[r2SCAN+rVV10] RbMgRhCl₆ in P312: electrons per atom (filled shells, Rb 4p) = 6.0, band centre from the valence band top (filled shells, Rb 4p) = -9.45 eV, electrons per atom (filled shells, Rh 4d) = 7.6, band centre from the valence band top (filled shells, Rh 4d) = -1.93 eV, electrons per atom (filled shells, Cl 3p) = 5.5, band centre from the valence band top (filled shells, Cl 3p) = -2.50 eV
[r2SCAN+U] Li2MnSnCl6 in R3: electrons per atom (filled shells, Mn 3d) = 5.2, band centre from the valence band top (filled shells, Mn 3d) = -3.30 eV, electrons per atom (filled shells, Sn 5s) = 1.9, band centre from the valence band top (filled shells, Sn 5s) = -4.53 eV, electrons per atom (filled shells, Sn 5p) = 1.3, electrons per atom (filled shells, Cl 3p) = 5.6
[DFT-r2SCAN] Ba₄Sr₃In in P4/mmm: electrons per atom (filled shells, Ba 5p) = 6.0, band centre from the Fermi level (filled shells, Ba 5p) = -14.61 eV, electrons per atom (filled shells, In 5s) = 1.7, band centre from the Fermi level (filled shells, In 5s) = -5.00 eV, electrons per atom (filled shells, In 5p) = 2.9, band centre from the Fermi level (filled shells, In 5p) = -1.00 eV
[DFT-r2SCAN] Gd₂Zn₂SbAsO₂ in P4mm: electrons per atom (filled shells, Gd 5d) = 1.4, band centre from the valence band top (filled shells, Gd 5d) = -4.79 eV, electrons per atom (filled shells, Gd 4f) = 7.1, band centre from the valence band top (filled shells, Gd 4f) = -5.42 eV, electrons per atom (filled shells, Zn 3d) = 10, band centre from the valence band top (filled shells, Zn 3d) = -7.86 eV
[DFT-r2SCAN] ScNbGe in I4/mmm: electrons per atom (filled shells, Sc 3d) = 1.8, band centre from the Fermi level (filled shells, Sc 3d) = -1.62 eV, electrons per atom (filled shells, Nb 4d) = 4.3, band centre from the Fermi level (filled shells, Nb 4d) = -2.06 eV, electrons per atom (filled shells, Ge 4s) = 1.4, band centre from the Fermi level (filled shells, Ge 4s) = -8.90 eV
[DFT-r2SCAN] RuZn₂ in I4₁/amd: electrons per atom (filled shells, Ru 4d) = 7.9, band centre from the Fermi level (filled shells, Ru 4d) = -2.33 eV, electrons per atom (filled shells, Zn 3d) = 10, band centre from the Fermi level (filled shells, Zn 3d) = -7.51 eV
[DFT-r2SCAN] LaSc₃Co in Pm-3m: electrons per atom (filled shells, La 5d) = 2.7, band centre from the Fermi level (filled shells, La 5d) = -1.18 eV, electrons per atom (filled shells, La 4f) = 0.1, band centre from the Fermi level (filled shells, La 4f) = -0.72 eV, electrons per atom (filled shells, Sc 3d) = 1.7, band centre from the Fermi level (filled shells, Sc 3d) = -1.42 eV
[r2SCAN+rVV10] AsI3 in P-31m: electrons per atom (filled shells, As 4s) = 2.0, band centre from the valence band top (filled shells, As 4s) = -9.96 eV, electrons per atom (filled shells, As 4p) = 2.7, electrons per atom (filled shells, I 5p) = 5.1, band centre from the valence band top (filled shells, I 5p) = -1.59 eV
[DFT-r2SCAN] Ti₂VMn₅B₂ in P4/mbm: electrons per atom (filled shells, Ti 3d) = 2.9, band centre from the Fermi level (filled shells, Ti 3d) = -1.99 eV, electrons per atom (filled shells, V 3d) = 4.0, band centre from the Fermi level (filled shells, V 3d) = -2.11 eV, electrons per atom (filled shells, Mn 3d) = 5.8, band centre from the Fermi level (filled shells, Mn 3d) = -2.39 eV
[DFT-r2SCAN] Gd₂CoGe₂ in C2/m: electrons per atom (filled shells, Gd 5d) = 2.2, band centre from the Fermi level (filled shells, Gd 5d) = -2.24 eV, electrons per atom (filled shells, Gd 4f) = 7.0, band centre from the Fermi level (filled shells, Gd 4f) = -5.14 eV, electrons per atom (filled shells, Co 3d) = 7.8, band centre from the Fermi level (filled shells, Co 3d) = -2.17 eV
[DFT-r2SCAN] La₂Ir₃GaGe₄ in P-4m2: electrons per atom (filled shells, Ga 4s) = 1.1, band centre from the Fermi level (filled shells, Ga 4s) = -7.05 eV, electrons per atom (filled shells, Ga 4p) = 2.1, band centre from the Fermi level (filled shells, Ga 4p) = -4.40 eV, electrons per atom (filled shells, Ge 4s) = 1.3, band centre from the Fermi level (filled shells, Ge 4s) = -9.19 eV
[DFT-r2SCAN] low-temperature Ni₃Sn₂: electrons per atom (filled shells, Ni 3d) = 8.9, band centre from the Fermi level (filled shells, Ni 3d) = -1.95 eV, electrons per atom (filled shells, Sn 5s) = 1.5, band centre from the Fermi level (filled shells, Sn 5s) = -8.08 eV, electrons per atom (filled shells, Sn 5p) = 2.9, band centre from the Fermi level (filled shells, Sn 5p) = -3.91 eV
[r2SCAN+rVV10] GdUH₂I₄ in P-6m2: electrons per atom (filled shells, Gd 5d) = 2.0, electrons per atom (filled shells, Gd 4f) = 7.1, band centre from the valence band top (filled shells, Gd 4f) = -6.41 eV, electrons per atom (filled shells, U 6d) = 2.2, electrons per atom (filled shells, U 5f) = 3.2, band centre from the valence band top (filled shells, U 5f) = -0.47 eV
[DFT-r2SCAN] Ca₂LaSn in P4/mmm: electrons per atom (filled shells, Sn 5p) = 3.7, band centre from the Fermi level (filled shells, Sn 5p) = -1.91 eV
[DFT-r2SCAN] BaRh in Cmcm: electrons per atom (filled shells, Ba 5p) = 6.0, band centre from the Fermi level (filled shells, Ba 5p) = -13.76 eV, electrons per atom (filled shells, Rh 4d) = 8.6, band centre from the Fermi level (filled shells, Rh 4d) = -2.05 eV
[DFT-r2SCAN] La₂Ni₃ZnGa₄ in P-4m2: electrons per atom (filled shells, Zn 3d) = 9.9, band centre from the Fermi level (filled shells, Zn 3d) = -7.49 eV, electrons per atom (filled shells, Ga 4s) = 1.3, band centre from the Fermi level (filled shells, Ga 4s) = -6.45 eV, electrons per atom (filled shells, Ga 4p) = 2.4, band centre from the Fermi level (filled shells, Ga 4p) = -2.64 eV
[r2SCAN+U] K3CoO3 in P63/m: electrons per atom (filled shells, K 3p) = 6.0, band centre from the valence band top (filled shells, K 3p) = -12.86 eV, electrons per atom (filled shells, Co 3d) = 6.9, band centre from the valence band top (filled shells, Co 3d) = -4.26 eV, electrons per atom (filled shells, O 2p) = 5.2, band centre from the valence band top (filled shells, O 2p) = -1.82 eV
[r2SCAN+rVV10] Rb₂Hg₃Se₄ in Ibam: electrons per atom (filled shells, Rb 4p) = 6.0, band centre from the valence band top (filled shells, Rb 4p) = -10.68 eV, electrons per atom (filled shells, Hg 5d) = 9.9, band centre from the valence band top (filled shells, Hg 5d) = -6.32 eV, electrons per atom (filled shells, Se 4p) = 5.0, band centre from the valence band top (filled shells, Se 4p) = -1.63 eV
[DFT-r2SCAN] Ag₄Zn₄Ga in I4/mmm: electrons per atom (filled shells, Ag 4d) = 9.8, band centre from the Fermi level (filled shells, Ag 4d) = -5.48 eV, electrons per atom (filled shells, Zn 3d) = 10, band centre from the Fermi level (filled shells, Zn 3d) = -7.89 eV, electrons per atom (filled shells, Ga 4s) = 1.5, band centre from the Fermi level (filled shells, Ga 4s) = -6.56 eV
[DFT-r2SCAN] Sc₄SnSbN₂ in P-6m2: electrons per atom (filled shells, Sb 5s) = 1.6, band centre from the Fermi level (filled shells, Sb 5s) = -10.15 eV, electrons per atom (filled shells, Sb 5p) = 3.6, band centre from the Fermi level (filled shells, Sb 5p) = -3.74 eV, electrons per atom (filled shells, N 2p) = 4.2, band centre from the Fermi level (filled shells, N 2p) = -4.38 eV
[DFT-r2SCAN] Pd₄Au₂Ga in P1: electrons per atom (filled shells, Ga 4p) = 2.0, band centre from the Fermi level (filled shells, Ga 4p) = -3.99 eV
[DFT-r2SCAN] Sr₂PdAl₄Si₃ in P-4m2: electrons per atom (filled shells, Pd 4d) = 9.4, band centre from the Fermi level (filled shells, Pd 4d) = -3.66 eV, electrons per atom (filled shells, Al 3p) = 2.2, band centre from the Fermi level (filled shells, Al 3p) = -4.11 eV, electrons per atom (filled shells, Si 3p) = 3.2, band centre from the Fermi level (filled shells, Si 3p) = -3.76 eV
[r2SCAN+U] Ni2FeTi3(PO4)6 in R3: electrons per atom (filled shells, P 3p) = 1.0, band centre from the valence band top (filled shells, P 3p) = -7.90 eV, electrons per atom (filled shells, O 2p) = 5.0, band centre from the valence band top (filled shells, O 2p) = -5.68 eV
[DFT-r2SCAN] La2CrPt3As4 in P-4m2: electrons per atom (filled shells, Pt 5d) = 8.8, band centre from the Fermi level (filled shells, Pt 5d) = -4.09 eV, electrons per atom (filled shells, As 4s) = 1.6, band centre from the Fermi level (filled shells, As 4s) = -11.90 eV, electrons per atom (filled shells, As 4p) = 3.6, band centre from the Fermi level (filled shells, As 4p) = -4.41 eV